Computed values

| formula | symmetry | theory | remark | result |
|---|---|---|---|---|
| La9Ni5O19 | Fmm2, no. 42 | HSE06 | - | conventional cell volume 1870 Å³; number of atoms in the cell 132; volume per atom 14.17 Å³ |
| AgF6Rb2Rh | Fm-3m, no. 225 | PET-MAD-S 1.6+D3(BJ) (machine-learned potential) | - | conventional cell volume (Z = 4) 649.3 Å³ |
| Al3In5P8 | Cm, no. 8 | BEEF-vdW | - | unit cell volume 777.1 Å³; number of formula units Z 2; volume per atom 24.28 Å³ |
| AlBiIn2P2 | P-3m1, no. 164 | MS0 | - | volume of the conventional unit cell (6 atoms) 132.4 Å³ |
| AuLaPb | P63mc, no. 186 | HSE06 | - | cell volume 162.8 Å³; number of atoms in the cell 6 |
| Hf2TiGeO8 | Cm | SevenNet-0 (machine-learned potential) | - | volume of the unit cell (Z = 2) 319.8 Å³; volume per atom 13.33 Å³ |
| As7IrNi7Se8Te | P1, no. 1 | OFR2 | - | unit cell volume 404.4 Å³; number of atoms in the cell 24 |
| MoPd3 | R-3m | r²SCAN | - | cell volume (hexagonal axes) 179.8 Å³; number of formula units Z 3 |
| GdN | P63/mmc, no. 194 | r²SCAN | - | unit cell volume 185.9 Å³; number of formula units Z 6; volume per atom 15.49 Å³ |
| B3Nb2Rh2 | C2/m, no. 12 | r²SCAN | - | unit-cell volume 318.1 Å³; number of atoms in the cell 28 |
| Li47N11Te7 | Cm, no. 8 | r²SCAN | - | volume of the unit cell 1654 Å³; number of formula units Z 2 |
| B5IO9Ra2 | Pnn2, no. 34 | r²SCAN | - | unit-cell volume (68 atoms) 963.6 Å³ |
| AlNbNi2 | P4/mmm, no. 123 | AM05 | - | unit cell volume 50.69 Å³; number of atoms in the cell 4; volume per atom 12.67 Å³ |
| Cs2ZnCl3F2 | Amm2 | LDA | doubtful: it relaxed to a cell whose proportions differ from the given one's by over 8% | unit cell volume (16 atoms) 376.7 Å³ |
| F4LuRb | R-3m, no. 166 | PBEsol | doubtful | conventional cell volume (hexagonal axes, 18 atoms) 285.3 Å³ |
| CuAgAu2 | Pmm2 | r²SCAN | - | conventional cell volume 64.36 Å³; number of formula units Z 1 |